Calculated properties

## SrOs2B2 (Fddd)
DFT (r2SCAN) results
unit-cell volume: 616.4 Å³
number of formula units Z: 8

## Co3Fe9O16 (P-4m2)
r²SCAN+U results
unit cell volume: 303.0 Å³
number of atoms in the cell: 28

## Cu2SiSe3 (Imm2)
r²SCAN+rVV10 results
unit cell volume (Z = 2): 245.2 Å³

## Hf4S (P2/c)
DFT (r2SCAN) results
conventional cell volume (10 atoms): 211.4 Å³